Simulation summary

Ag3InGa2O6 in C2/m, no. 12 | r2SCAN | volume of the conventional unit cell (Z = 2): 307.7 Å³
MgZn in Pm-3m, no. 221 | PBE | volume of the conventional unit cell: 35.97 Å³ | number of atoms in the cell: 2 | volume per atom: 17.98 Å³
NaLi2(N3)3 in R-3c, no. 167 | r2SCAN | volume of the conventional unit cell (hexagonal axes, Z = 6): 862.6 Å³ | volume per atom: 11.98 Å³
BeAl2SiN4 in Pc, no. 7 | HSE06 | volume of the conventional unit cell (Z = 2): 148.8 Å³